Computed values

r²SCAN+U run on NiFeTa4O12 [Cmmm] finished: vibrational contribution to the entropy at 50 K = 29 J/(mol K), vibrational contribution to the entropy at 100 K = 92 J/(mol K), vibrational contribution to the entropy at 200 K = 232 J/(mol K), vibrational contribution to the entropy at 298 K = 356 J/(mol K), vibrational contribution to the entropy at 600 K = 625 J/(mol K), vibrational contribution to the entropy at 1000 K = 842 J/(mol K)
r²SCAN+rVV10 run on NiPSe3 [C2/m] finished: vibrational contribution to the entropy at 50 K = 17.5 J/(mol K), vibrational contribution to the entropy at 100 K = 56.0 J/(mol K), vibrational contribution to the entropy at 200 K = 119.0 J/(mol K), vibrational contribution to the entropy at 298 K = 162.5 J/(mol K), vibrational contribution to the entropy at 600 K = 245.0 J/(mol K), vibrational contribution to the entropy at 1000 K = 308.0 J/(mol K)
r²SCAN run on La2O2(O2) [Immm] finished: vibrational contribution to the entropy at 50 K = 10.8 J/(mol K), vibrational contribution to the entropy at 100 K = 40.2 J/(mol K), vibrational contribution to the entropy at 200 K = 100.8 J/(mol K), vibrational contribution to the entropy at 298 K = 147.6 J/(mol K), vibrational contribution to the entropy at 600 K = 242.4 J/(mol K), vibrational contribution to the entropy at 1000 K = 316.2 J/(mol K)
r²SCAN+U run on inverse spinel cupric ferrite (CuFe2O4) [Imma] finished: vibrational contribution to the entropy at 50 K = 5.6 J/(mol K), vibrational contribution to the entropy at 100 K = 26.6 J/(mol K), vibrational contribution to the entropy at 200 K = 81.2 J/(mol K), vibrational contribution to the entropy at 298 K = 129.5 J/(mol K), vibrational contribution to the entropy at 600 K = 235.9 J/(mol K), vibrational contribution to the entropy at 1000 K = 321.3 J/(mol K); vs expt.: CuFe2O4 (phase not stated): standard entropy = 146.4 J/(mol K) (298 K)
r²SCAN+rVV10 run on I2 O7 Ti1 [Cmc2_1] finished: vibrational contribution to the entropy at 50 K = 19 J/(mol K), vibrational contribution to the entropy at 100 K = 60 J/(mol K), vibrational contribution to the entropy at 200 K = 142 J/(mol K), vibrational contribution to the entropy at 298 K = 211 J/(mol K), vibrational contribution to the entropy at 600 K = 359 J/(mol K), vibrational contribution to the entropy at 1000 K = 480 J/(mol K)
r²SCAN run on Ge2 K2 O7 Pb2 [P-3] finished: vibrational contribution to the entropy at 50 K = 60 J/(mol K), vibrational contribution to the entropy at 100 K = 143 J/(mol K), vibrational contribution to the entropy at 200 K = 274 J/(mol K), vibrational contribution to the entropy at 298 K = 372 J/(mol K), vibrational contribution to the entropy at 600 K = 571 J/(mol K), vibrational contribution to the entropy at 1000 K = 729 J/(mol K)
r²SCAN run on Cr1 Ge3 Pr1 [P6_3/mmc] finished: vibrational contribution to the entropy at 50 K = 19.0 J/(mol K), vibrational contribution to the entropy at 100 K = 62.0 J/(mol K), vibrational contribution to the entropy at 200 K = 131.0 J/(mol K), vibrational contribution to the entropy at 298 K = 177.0 J/(mol K), vibrational contribution to the entropy at 600 K = 261.5 J/(mol K), vibrational contribution to the entropy at 1000 K = 325.0 J/(mol K)
r²SCAN run on Al3 Pt2 [P-3m1] finished: vibrational contribution to the entropy at 50 K = 12.5 J/(mol K), vibrational contribution to the entropy at 100 K = 44.0 J/(mol K), vibrational contribution to the entropy at 200 K = 102.5 J/(mol K), vibrational contribution to the entropy at 298 K = 145.0 J/(mol K), vibrational contribution to the entropy at 600 K = 227.5 J/(mol K), vibrational contribution to the entropy at 1000 K = 290.0 J/(mol K)
r²SCAN run on lithium orthothiogermanate (Li4GeS4) [Pnma] finished: vibrational contribution to the entropy at 50 K = 18.9 J/(mol K), vibrational contribution to the entropy at 100 K = 63.0 J/(mol K), vibrational contribution to the entropy at 200 K = 153.9 J/(mol K), vibrational contribution to the entropy at 298 K = 226.8 J/(mol K), vibrational contribution to the entropy at 600 K = 371.7 J/(mol K), vibrational contribution to the entropy at 1000 K = 483.3 J/(mol K)
r²SCAN run on WC-type ruthenium monoboride (RuB) finished: vibrational contribution to the entropy at 50 K = 0.8 J/(mol K), vibrational contribution to the entropy at 100 K = 5.2 J/(mol K), vibrational contribution to the entropy at 200 K = 18.6 J/(mol K), vibrational contribution to the entropy at 298 K = 31.6 J/(mol K), vibrational contribution to the entropy at 600 K = 61.0 J/(mol K), vibrational contribution to the entropy at 1000 K = 85.2 J/(mol K)
r²SCAN run on Cu2 Fe1 In1 S4 [I-42m] finished: vibrational contribution to the entropy at 50 K = 31.2 J/(mol K), vibrational contribution to the entropy at 100 K = 86.4 J/(mol K), vibrational contribution to the entropy at 200 K = 181.6 J/(mol K), vibrational contribution to the entropy at 298 K = 251.2 J/(mol K), vibrational contribution to the entropy at 600 K = 383.2 J/(mol K), vibrational contribution to the entropy at 1000 K = 484.0 J/(mol K)
r²SCAN+rVV10 run on Bi1 In2 Sb1 [I-42d] finished: vibrational contribution to the entropy at 50 K = 42.8 J/(mol K), vibrational contribution to the entropy at 100 K = 88.8 J/(mol K), vibrational contribution to the entropy at 200 K = 150.0 J/(mol K), vibrational contribution to the entropy at 298 K = 188.0 J/(mol K), vibrational contribution to the entropy at 600 K = 256.8 J/(mol K), vibrational contribution to the entropy at 1000 K = 307.6 J/(mol K)
r²SCAN+U run on Bi1 Mn1 O5 P1 [P2_1/c] finished: vibrational contribution to the entropy at 50 K = 16.0 J/(mol K), vibrational contribution to the entropy at 100 K = 50.4 J/(mol K), vibrational contribution to the entropy at 200 K = 115.2 J/(mol K), vibrational contribution to the entropy at 298 K = 167.2 J/(mol K), vibrational contribution to the entropy at 600 K = 281.6 J/(mol K), vibrational contribution to the entropy at 1000 K = 376.0 J/(mol K)
r²SCAN run on Al1 Ir1 Mn1 Ta1 [F-43m] finished: vibrational contribution to the entropy at 50 K = 6.0 J/(mol K), vibrational contribution to the entropy at 100 K = 27.6 J/(mol K), vibrational contribution to the entropy at 200 K = 73.6 J/(mol K), vibrational contribution to the entropy at 298 K = 107.6 J/(mol K), vibrational contribution to the entropy at 600 K = 173.6 J/(mol K), vibrational contribution to the entropy at 1000 K = 224.0 J/(mol K)
r²SCAN+U run on Ca1 Cu3 Fe2 O12 Sb2 [Pn-3] finished: vibrational contribution to the entropy at 50 K = 14 J/(mol K), vibrational contribution to the entropy at 100 K = 76 J/(mol K), vibrational contribution to the entropy at 200 K = 230 J/(mol K), vibrational contribution to the entropy at 298 K = 366 J/(mol K), vibrational contribution to the entropy at 600 K = 668 J/(mol K), vibrational contribution to the entropy at 1000 K = 910 J/(mol K)
r²SCAN run on rock-salt dysprosium monoarsenide (DyAs) finished: vibrational contribution to the entropy at 50 K = 8.4 J/(mol K), vibrational contribution to the entropy at 100 K = 27.6 J/(mol K), vibrational contribution to the entropy at 200 K = 56.6 J/(mol K), vibrational contribution to the entropy at 298 K = 75.4 J/(mol K), vibrational contribution to the entropy at 600 K = 109.6 J/(mol K), vibrational contribution to the entropy at 1000 K = 134.8 J/(mol K)